Computed values

CaGe2NiSi in I4mm / MS0 (remark: doubtful: it includes the strain energy of another functional's geometry) / formation energy -0.39 eV per atom
AlCs3Ge2O7 in C2/c / r2SCAN / electron effective mass 0.43 electron masses
Al8Cu4Np(1 0 1) surface in I4/mmm, terminated by Al over Cu2Al2 / r2SCAN / work function 4.35 eV
Ba4BiO8Ta in Cmmm / GW (G₀W₀@r²SCAN) / calculated band gap 2.92 eV
Mg2P4SiSn in I-4, point defect Pr_Mg, Wyckoff position 2c at (0, 0.5, 0.25), growth conditions giving the defect its lowest formation energy / r²SCAN with HSE06 band edges / formation energy with Fermi level in mid gap 1.66 eV
LaRuFeSi2 in I-4m2 / PBEsol (remark: without LO-TO splitting) / highest zone-center phonon 436 cm⁻¹
MnO8P2Sr in P-3 / r²SCAN+U (remark: without LO-TO splitting) / highest zone-center phonon 1158 cm⁻¹
KNaTc2Cl12 in R-3m / r2SCAN (remark: doubtful: the cell and its end members may not have kept one structure) / energy of mixing from KTcCl6 and NaTcCl6 in the R-3m structure -5.843 meV/atom
Ba3Mg4Sb6Zn2 in P31m / GLLB-SC / calculated smallest direct gap 1.184 eV
MgZn2In in P4/mmm / r2SCAN / width of hyperbolic range 0.00 eV / mean interband ε2 from 800 to 2500 nm 35
CoHf2N2 in I4/mmm, compare: mixture / RPBE / band gap in RPBE 0.00 eV
In3PS3 in Cm, cell parameters taken from In3AsS3 / r2SCAN / lowest optical phonon at the zone centre (negative if imaginary) 44.26 cm⁻¹